crystal  space group  method  remark  magnetic moment [μB/formula unit]
In4Se5S  C2/m  DFT (r2SCAN)  -  0.00
ZnBeSi₂N₄  I-4  r²SCANh  -  0.00
AgInSi₂As₄  I-4  DFT (r2SCAN)  -  0.00
L12 PtFe₃  Pm-3m  WC  -  8.43
Bi₂AsS₂  C2/m  vdW-DF3-opt2  -  0.00
titanium vanadium oxide (TiVO₃)  R3c  hybrid DFT (HSE06)  -  0.00
TaMnPtAl intermetallic  F-43m  DFT (r2SCAN)  another spin order may be lower  0.90
Ti₄C₃N  Pm-3m  DFT (r2SCAN)  -  0.00
LuGeTaO₆  P312  hybrid DFT (HSE06)  -  0.00
Mn₃Ir₄ intermetallic  Cmcm  DFT (r2SCAN)  -  0.00
La(CN₂)Cl  P2₁/m  DFT (PBE)  -  0.00
C₁₂H₁₄CuN₄O₄  P2₁  r²SCAN+rVV10  -  1.00
LaTiSn  P4/nmm  DFT (r2SCAN)  -  0.4
PtFe₄Ni₃ intermetallic  C2  DFT (PBEsol)  another spin order may be lower  12.69
MgZr intermetallic  Pm-3m  DFT (r2SCAN)  -  0.00
MnRuAl2  Fm-3m  DFT (r2SCAN)  -  3.4
K₂Cd(N₃)₄  C2/m  r²SCAN+rVV10  -  0.00
antiperovskite Mn₄N  -  DFT (r2SCAN)  -  5.8
V₄O₂H₇F  P1  hybrid DFT (HSE06)  another spin order may be lower  8.00
NaBa₂IO₆  Fm-3m  DFT (r2SCAN)  -  0.00
magnesium niobium vanadium oxide (MgNb₄VO₁₂)  P1  r²SCAN+U  -  0.00
Fe₃Co₂Ni intermetallic  P3m1  DFT (r2SCAN)  not the ground state  12.91
Lu₃TaO₄N₂  P1  hybrid DFT (HSE06)  -  0.00
bismuth copper tungsten oxide (BiCuW₂O₈)  P-1  hybrid DFT (HSE06)  -  0.00